Computed values

Sc₅Pt₂ (Ibam) | r²SCAN | spin polarisation of the current, negative for the minority spin: 0.0 % | lowest plasma frequency of any direction: 1.64 eV | highest plasma frequency of any direction: 2.34 eV | resistivity times mean free path: 24.7 10⁻¹⁶ Ω m² | resistivity times mean free path, along the best axis: 17.5 10⁻¹⁶ Ω m² | resistivity times mean free path, along the worst axis: 32.2 10⁻¹⁶ Ω m²
NiTl (P6/mmm) | r2SCAN+rVV10 | spin polarisation of the current, negative for the minority spin: 0.0 % | root-mean-square Fermi velocity: 5.94 10⁵ m/s | lowest plasma frequency of any direction: 3.06 eV | resistivity times mean free path: 13.2 10⁻¹⁶ Ω m² | resistivity times mean free path, along the best axis: 6.3 10⁻¹⁶ Ω m² | resistivity times mean free path, along the worst axis: 29.1 10⁻¹⁶ Ω m²
CaGa (Cmcm) | r²SCAN | spin polarisation of the current, negative for the minority spin: 0.0 %
CdI2-type IrTe₂ | GGA-PBE | spin polarisation of the current, negative for the minority spin: 0.0 % | mean plasma frequency within the layers: 5.14 eV
Nb2MoAsTe3 (P21/m) | r2SCAN+rVV10 | spin polarisation of the current, negative for the minority spin: 0.0 % | root-mean-square Fermi velocity: 2.59 10⁵ m/s | lowest plasma frequency of any direction: 1.59 eV | resistivity times mean free path: 38.7 10⁻¹⁶ Ω m² | resistivity times mean free path, along the best axis: 25.7 10⁻¹⁶ Ω m² | resistivity times mean free path, along the worst axis: 54.7 10⁻¹⁶ Ω m²
ZrCuGe (Pnma) | r²SCAN | spin polarisation of the current, negative for the minority spin: 0.0 % | lowest plasma frequency of any direction: 2.73 eV | highest plasma frequency of any direction: 3.78 eV | resistivity times mean free path: 20.2 10⁻¹⁶ Ω m² | resistivity times mean free path, along the best axis: 14.3 10⁻¹⁶ Ω m² | resistivity times mean free path, along the worst axis: 25.9 10⁻¹⁶ Ω m²
Y₃NiPt (R3) | r²SCAN | spin polarisation of the current, negative for the minority spin: 0.0 % | lowest plasma frequency of any direction: 1.53 eV | highest plasma frequency of any direction: 1.84 eV | resistivity times mean free path: 28.4 10⁻¹⁶ Ω m² | resistivity times mean free path, along the best axis: 22.8 10⁻¹⁶ Ω m² | resistivity times mean free path, along the worst axis: 32.3 10⁻¹⁶ Ω m²
YNi4As2 (P42/mnm) | r2SCAN+rVV10 | spin polarisation of the current, negative for the minority spin: 0.0 % | root-mean-square Fermi velocity: 2.48 10⁵ m/s | lowest plasma frequency of any direction: 2.37 eV | resistivity times mean free path: 17.6 10⁻¹⁶ Ω m² | resistivity times mean free path, along the best axis: 12.0 10⁻¹⁶ Ω m² | resistivity times mean free path, along the worst axis: 22.9 10⁻¹⁶ Ω m²
Ti3O4 (I4/mmm) | r²SCAN | spin polarisation of the current, negative for the minority spin: 0.0 % | lowest plasma frequency of any direction: 2.30 eV | highest plasma frequency of any direction: 7.17 eV | resistivity times mean free path: 9.4 10⁻¹⁶ Ω m² | resistivity times mean free path, along the best axis: 6.6 10⁻¹⁶ Ω m² | resistivity times mean free path, along the worst axis: 59.8 10⁻¹⁶ Ω m²
ordered Ta₀.₅Nb₀.₅Te₃ (Pm) | r2SCAN+rVV10 | spin polarisation of the current, negative for the minority spin: 0.0 % | root-mean-square Fermi velocity: 5.94 10⁵ m/s | lowest plasma frequency of any direction: 0.85 eV | resistivity times mean free path: 32.1 10⁻¹⁶ Ω m² | resistivity times mean free path, along the best axis: 14.7 10⁻¹⁶ Ω m² | resistivity times mean free path, along the worst axis: 277.0 10⁻¹⁶ Ω m²
Cs₃K₄I (R-3m) | r²SCAN | spin polarisation of the current, negative for the minority spin: 0.0 % | lowest plasma frequency of any direction: 0.80 eV | highest plasma frequency of any direction: 2.93 eV | resistivity times mean free path: 48.7 10⁻¹⁶ Ω m² | resistivity times mean free path, along the best axis: 34.2 10⁻¹⁶ Ω m² | resistivity times mean free path, along the worst axis: 313.7 10⁻¹⁶ Ω m²
BaMgGa (P4/nmm) | r²SCAN | spin polarisation of the current, negative for the minority spin: 0.0 % | lowest plasma frequency of any direction: 0.94 eV | highest plasma frequency of any direction: 3.92 eV | resistivity times mean free path: 20.9 10⁻¹⁶ Ω m² | resistivity times mean free path, along the best axis: 14.4 10⁻¹⁶ Ω m² | resistivity times mean free path, along the worst axis: 232.8 10⁻¹⁶ Ω m²
CoNbTe₂ (Cmce) | r2SCAN+rVV10 | spin polarisation of the current, negative for the minority spin: 0.0 % | root-mean-square Fermi velocity: 2.01 10⁵ m/s | lowest plasma frequency of any direction: 0.72 eV | resistivity times mean free path: 42.2 10⁻¹⁶ Ω m² | resistivity times mean free path, along the best axis: 29.0 10⁻¹⁶ Ω m² | resistivity times mean free path, along the worst axis: 157.5 10⁻¹⁶ Ω m²
HfTaTl₅Te (P4/nmm) | r2SCAN+rVV10 | spin polarisation of the current, negative for the minority spin: 0.0 % | root-mean-square Fermi velocity: 6.09 10⁵ m/s | lowest plasma frequency of any direction: 2.13 eV | resistivity times mean free path: 16.9 10⁻¹⁶ Ω m² | resistivity times mean free path, along the best axis: 12.5 10⁻¹⁶ Ω m² | resistivity times mean free path, along the worst axis: 54.7 10⁻¹⁶ Ω m²
epsilon-TiH₂ (I4/mmm) | r²SCAN | spin polarisation of the current, negative for the minority spin: 0.0 %
Sr6Pd3P5 (Cm) | r²SCAN | spin polarisation of the current, negative for the minority spin: 0.0 % | lowest plasma frequency of any direction: 0.33 eV | highest plasma frequency of any direction: 2.90 eV | resistivity times mean free path: 51.3 10⁻¹⁶ Ω m² | resistivity times mean free path, along the best axis: 32.9 10⁻¹⁶ Ω m² | root-mean-square Fermi velocity: 4.52 10⁵ m/s
CrB-type NiB | r²SCAN | spin polarisation of the current, negative for the minority spin: 0.0 %
LuScSb (P4/nmm) | r2SCAN+rVV10 | spin polarisation of the current, negative for the minority spin: 3 % | root-mean-square Fermi velocity: 4.16 10⁵ m/s | lowest plasma frequency of any direction: 1.79 eV | resistivity times mean free path: 21.2 10⁻¹⁶ Ω m² | resistivity times mean free path, along the best axis: 16.1 10⁻¹⁶ Ω m² | resistivity times mean free path, along the worst axis: 59.7 10⁻¹⁶ Ω m²
Sr₃Mg₅Hg₆Te₂ (R-3m) | r2SCAN+rVV10 | spin polarisation of the current, negative for the minority spin: 0.0 % | root-mean-square Fermi velocity: 7.99 10⁵ m/s | resistivity times mean free path: 29.6 10⁻¹⁶ Ω m² | resistivity times mean free path, along the best axis: 19.8 10⁻¹⁶ Ω m² | highest plasma frequency of any direction: 4.57 eV | difference between the highest and the lowest plasma frequency: 4.14 eV
Nb₈Pd (Fmmm) | GGA-PBEsol | spin polarisation of the current, negative for the minority spin: 0.0 % | difference between the highest and the lowest plasma frequency: 3.67 eV
CsRb₂PtGe₄ (Pmmn) | r2SCAN+rVV10 | spin polarisation of the current, negative for the minority spin: 0.0 % | root-mean-square Fermi velocity: 6.92 10⁵ m/s | lowest plasma frequency of any direction: 0.25 eV | resistivity times mean free path: 42.3 10⁻¹⁶ Ω m² | resistivity times mean free path, along the best axis: 14.8 10⁻¹⁶ Ω m² | highest plasma frequency: 4.92 eV
Sc₄Se₄S (I4/m) | r²SCAN | spin polarisation of the current, negative for the minority spin: 0.0 %
WRuP (Pnma) | r²SCAN | spin polarisation of the current, negative for the minority spin: 0.0 % | lowest plasma frequency of any direction: 2.88 eV | highest plasma frequency of any direction: 3.62 eV | resistivity times mean free path: 14.1 10⁻¹⁶ Ω m² | resistivity times mean free path, along the best axis: 11.3 10⁻¹⁶ Ω m² | resistivity times mean free path, along the worst axis: 17.2 10⁻¹⁶ Ω m²
Ni₄P (P-42₁c) | r²SCAN | spin polarisation of the current, negative for the minority spin: 0.0 % | lowest plasma frequency of any direction: 2.33 eV | highest plasma frequency of any direction: 3.23 eV | resistivity times mean free path: 12.5 10⁻¹⁶ Ω m² | resistivity times mean free path, along the best axis: 10.6 10⁻¹⁶ Ω m² | resistivity times mean free path, along the worst axis: 19.7 10⁻¹⁶ Ω m²